formula; symmetry; system; method; remark; result
hexagonal SrMg6Au4; P-6m2; neutral gold vacancy (V(Au)) (9-fold site), 33-site supercell; HISS; -; mean density of states in a window of roughly ±0.4 eV centred on EF 0.361 states/eV per atom
monoclinic SrZnAl2S5; C2/m; -; r²SCAN; -; "mass per unit volume 2.83 g/cm3; E_hull (compound itself excluded from the hull) 114 meV atom⁻¹; atomization energy per atom 4.23 eV per atom"
FrNdSe2; R-3m; -; r2SCAN+rVV10; -; ΔE(VB1–VB2) 0.00 eV
orthorhombic MgZnLa2In2; Cmcm; -; HSE; -; calculated band-gap energy 0.00 eV
Ba8Bi4O3; I4/mmm; -; r2SCAN+rVV10; -; "plasma energy 1.88 eV; RMS Fermi velocity 2.77 ×10⁵ m/s; bulk resistivity × electron mean free path 42.4 ×10⁻¹⁶ Ω m²; lowest plasma frequency ωp 0.73 eV; Drude plasma energy (maximum over directions) 2.25 eV; resistivity–mean free path product along the best axis 30.0 ×10⁻¹⁶ Ω m²"
monoclinic Mg3Al2N4; C2/c; p-type conduction; r2SCAN + SOC; -; "Seebeck coefficient α for a doping density of 1e+18/cm³ at 600 K 739 μV/K; Seebeck coefficient α for a doping density of 1e+19/cm³ at 600 K 541 μV/K; Seebeck coefficient α for a doping density of 1e+20/cm³ at 600 K 344 μV/K; Seebeck coefficient α for a doping density of 1e+21/cm³ at 600 K 157 μV/K"
tetragonal TlCdClF2; P4mm; -; r2SCAN+rVV10; -; K0 50 GPa
CrSiP2ON5; Cm; temperature: 300, grain: 20; Boltzmann equation in r2SCAN; without scattering by spins; "lattice thermal conductivity (κxx + κyy + κzz)/3 at 300 K (r2SCAN, BTE) 58.36 W/m-K; lattice thermal conductivity along the least conductive direction at 300 K (BTE, r2SCAN) 32.79 W/m-K; max/min LTC anisotropy at 300 K (DFT-r2SCAN + BTE) 2.58; r2SCAN orientationally averaged lattice thermal conductivity κ_lat for 20 nm grains at 300 K 12.1 W/m-K"
monoclinic Sc2TaC3; C2/m; -; r²SCAN; -; "imaginary part of the interband dielectric function at 3 eV 9.6; imaginary part of the interband dielectric function at 5 eV 7.6"
orthorhombic Ca3Zn9In2; Immm; -; r²SCAN; -; "rigidity modulus 30.4 GPa; Young's modulus 77.9 GPa; negative ratio of transverse to axial strain 0.28; mass per unit volume 5.72 g/cm3; hydrostatic bulk modulus 58.5 GPa; AU 1.4"
As-doped MoSi2(110)/Si(001) interface (As on Si site); -; areal density 1.12 × 10¹⁴ cm⁻²; HSE; "an idealized interface; the same calculation in r2SCAN failed its lab check"; "ΦBn 0.80 eV; hole Schottky barrier height 0.35 eV"
purple plague (AuAl2); Fm-3m; -1% biaxial strain in the (111) plane; r²SCAN; -; minimum optical phonon frequency ω_min at the Γ point (imaginary modes negative) 232.5 cm⁻¹
YGe3(010) [Cmcm]/Pd(100) [Fm-3m] interface; -; -; r2SCAN+rVV10; -; "shortest distance across the interface 2.55 Å; work function difference (YGe3 minus Pd) -0.0303 eV"
tetragonal La2MgPd4Sb3; P-4m2; -; r²SCAN; -; "optical absorption per unit volume of a small spherical particle in water between 400 and 700 nm 19 μm²/μm³; optical absorption per unit volume of a small spherical particle in water between 700 and 1350 nm 8.5 μm²/μm³"
orthorhombic Y2HfS5; Pnma; T/K = 600; r²SCAN; -; "50% thermal conductivity accumulation frequency at 100 nm grain size 56 cm⁻¹; 90% thermal conductivity accumulation frequency at 100 nm grain size 151 cm⁻¹"
monoclinic K3CuZn2F9; C2/m; -; r²SCAN; -; "hole effective mass along the b axis 1.5 m_0; effective hole mass 19° away from the [10−1] direction 2.7 m_0"
monoclinic K2LaPrS4; P2/m; -; r2SCAN+rVV10; 4f levels left out; "distance to the convex hull 0.0 meV atom⁻¹; mass per unit volume 3.57 g/cm3"
niobium (Nb); -; (1 0 0) slab, Nb-terminated, with Nb beneath; r²SCAN; -; directionally averaged tensile surface stress 0.9 N/m
monoclinic Ca4Al2Si2O11; C2; lithium-for-calcium substitution (Li(Ca)), Wyckoff position 2a (0, 0, 0); r2SCAN with HSE06 band edges; further charges may be stable; emission linewidth at 300 K for electron capture by the 0 charge state 0.74 eV
orthorhombic Ba3AlO4F; Pnma; -; r²SCAN; -; "high-frequency relative permittivity 3.39; lattice contribution to the static dielectric constant 12.3; index of refraction 1.84; optical birefringence 0.031; R (below Eg) 0.088; electronic part of the polarisability (αel) 16.3 Å³ per formula unit"
cubic MnRhCoAl; F-43m; -; OFR2; -; atomic volume 12.3 Å³ per atom
Co-B-Cr metallic glass (23 at.% B and 22 at.% Cr, balance Co); -; -; r²SCAN; a learned potential made the glass; dens. 7.70 g/cm3
Tl3PuS3; P21/m; -; HSE; -; calculated band-gap energy 1.12 eV
orthorhombic SrSbO2Te; Cmcm; -; r²SCAN; -; "rigidity modulus 17.0 GPa; Young's modulus 45.2 GPa; negative ratio of transverse to axial strain 0.33; mass per unit volume 5.37 g/cm3; hydrostatic bulk modulus 42.0 GPa; AU 5.3"
β-Sr2SiO4; P21/c; at 600 K; r²SCAN; -; "ω at 50% κph accumulation 56 cm⁻¹; ω at 90% κph accumulation 368 cm⁻¹"
monoclinic Cs2RbOsO4; C2; -; r²SCAN; -; magnetic moment per atom 0.12 μ_B/atom
Y6Si2Te3S; C2/m; -; r2SCAN+rVV10; -; "elastic tensor component C11 162 GPa; elastic tensor component C12 23.7 GPa; elastic tensor component C13 29.9 GPa; elastic tensor component C22 130 GPa; elastic tensor component C23 60.8 GPa; elastic tensor component C33 123 GPa"
monoclinic CdRuCl6; C2/m; -; r2SCAN+rVV10; -; magnetic moment per atom 0.00 μ_B/atom
cubic MgNi3N; Pm-3m; -; r²SCAN; -; calculated band-gap energy 0.00 eV
ZrTaNb; P3m1; -3.6% biaxial strain in the (0001) plane, other dimensions held; r²SCAN; -; "optical reflectance for 589 nm light 66.74 %; RI at 589 nm 1.837; extinction coefficient k at 589 nm 3.748; RI at 193 nm 1.277; extinction coefficient k at 193 nm 3.096"
ZnSiAs2(110) [I-42d]/Sb2S3(100) [Pnma] interface; -; -; r2SCAN+rVV10; -; "work of separation (WoS) 0.40 J/m²; shortest distance across the interface 2.17 Å; interface dipole Δ 0.43 eV"
orthorhombic LuY4Co4Al3; Cmcm; -; r²SCAN; -; "largest site-resolved magnetic moment 1.50 μB; magnetisation μ0M 0.00 T; magnitude of the spin polarization at the Fermi level 0.00 %; energy gain of the FM state over the most stable alternative spin configuration -22 meV per magnetic atom"